Simulation summary

crystal & symmetry & functional & absorption of a small sphere in water (400 to 700 nm) [μm²/μm³] & absorption of a small sphere in water (700 to 1350 nm) [μm²/μm³] \\
\hline
Ag₂Au₃Sb & Cmmm, #65 & DFT-r2SCAN & 19 & 3.3 \\
Y₃Ni₄B₄C₃ & I4/mmm, #139 & DFT-r2SCAN & 17 & 6.7 \\
Pt4In & I4/m & DFT-r2SCAN & 16 & 3.7 \\
La₂YS₃ & I4/mmm, #139 & DFT-r2SCAN & 51 & 7.0 \\
BaCa₃Pt & Pm3̄m, #221 & DFT-r2SCAN & 35 & 7.7 \\
Ba₃Au₂Al₇ & R3̄m, #166 & DFT-r2SCAN & 16 & 5.0 \\
Sr₂Rh₄IrSn₃ & P4̄m2, #115 & DFT-r2SCAN & 20 & 5.5 \\
ZrPd5Ge & P4/mmm & DFT-r2SCAN & 11 & 2.6 \\
Ba₂SrCaAu & P4/mmm, #123 & DFT-r2SCAN & 67 & 6.3 \\
LaSc & P4/mmm, #123 & DFT-r2SCAN & 16 & 4.9 \\
VMn₄Al₃ & P4/mmm, #123 & DFT-r2SCAN & 14 & 6.2 \\
Fe₂NiAuN & P4/mmm, #123 & DFT-r2SCAN & 14 & 5.3 \\
ordered MgGa₃.₇₅Al₀.₂₅ & P4/mmm, #123 & DFT-r2SCAN & 3.1 & 0.70 \\
BaNiIrP2 & I-4m2 & DFT-r2SCAN & 21 & 11 \\
Ag₇Te & Fm3̄m, #225 & DFT-r2SCAN & 23 & 2.6 \\
Zr₃NiSi₃ & C2/m, #12 & DFT-r2SCAN & 13 & 5.1 \\
La3Pd2Ag9 & Immm & DFT-r2SCAN & 25 & 5.6 \\
Mn₂N (dimanganese nitride) & P4₂/mnm, #136 & DFT-r2SCAN & 16 & 4.5 \\
Y₄Pd₅Pt & C2/m, #12 & DFT-r2SCAN & 19 & 6.1 \\
Ni8PdP2 & P-1 & DFT-r2SCAN & 19 & 4.7 \\
Ac₂AgAu₃ & Pmm2, #25 & DFT-r2SCAN & 42 & 3.9 \\
NbZnAl & Imma & DFT-r2SCAN & 11 & 4.5 \\
SrRh2IrGa4 & R-3m & DFT-r2SCAN & 19 & 6.0 \\
Zr₃AuAl₃Si₂ & P6̄2m, #189 & DFT-r2SCAN & 12 & 4.1 \\
Sc₃NiIr₂ & Cmmm, #65 & DFT-r2SCAN & 21 & 5.6 \\
La₁₀Ga₃Bi₃ & P6̄2m, #189 & DFT-r2SCAN & 19 & 5.3 \\
La₆MgZn₅ & Immm, #71 & DFT-r2SCAN & 19 & 4.8 \\
HfTiC & C2/m, #12 & DFT-r2SCAN & 18 & 6.7 \\
BaRh₂In₉ & P6/mmm, #191 & DFT-r2SCAN & 14 & 2.6 \\
Ag₄AuIn & C2/m, #12 & DFT-r2SCAN & 24 & 1.4 \\
MgCu2Zn3 & Cmcm & DFT-r2SCAN & 11 & 2.3 \\
Y₂Au₃Zn₄Al & P4̄m2, #115 & DFT-r2SCAN & 27 & 4.0 \\